When monoclinic ZrSiAs2 (space group Pm, #6) is calculated with r²SCAN, the elastic constant (C11) is 171 GPa, the elastic constant (C12) is 74.6 GPa, the elastic constant (C13) is 55.4 GPa, the elastic constant (C22) is 215 GPa, the elastic constant (C23) is 51.9 GPa and the elastic constant (C33) is 227 GPa. When tetragonal CaSn2S3 (space group I4/mmm, #139) is calculated with r²SCAN, the calculated least direct gap is 0.39 eV and the calculated band gap with spin-orbit coupling is 0.33 eV. When orthorhombic CaIrGa (space group Imma, #74) is calculated with r²SCAN, the mean Bader charge (Ca) is 1.33 e, the mean Bader charge (Ir) is -1.32 e and the mean Bader charge (Ga) is -0.01 e. We ran r²SCAN on beta-WB (+1.2% equibiaxial strain in (001)) and found that its longest distance from W to its first shell of neighbours is 2.519 Å and its strain normal to the (001) plane is -1.015 %. When tetragonal Ta4BP (space group P4/mcc, #124) is calculated with r²SCAN, the mean Bader charge (Ta) is 0.75 e, the mean Bader charge (B) is -1.53 e and the mean Bader charge (P) is -1.47 e. We ran LDA on monoclinic Cu4ZnCdSn2S8 (space group C2, #5) and found that its calculated smallest direct gap is 0.283 eV. When tetragonal TaNi2(001) grown on tetragonal Fe2B(001) is calculated with r2SCAN+rVV10, the work of separation is 4.95 J/m², the shortest distance across is 1.93 Å and the contact potential is -0.238 eV. We ran r²SCAN on the (0001) surface of Na2Mg(CO3)2 (space group R-3) and found that its surface ionization energy is 4.97 eV.